| Formula | Symmetry | Theory | Electronic heat capacity coefficient [mJ/(mol K²)] |
|---|---|---|---|
| monoclinic Fe2 Ge2 Mg2 N1 | C2/m | PBEsol+DMFT | 11.291 |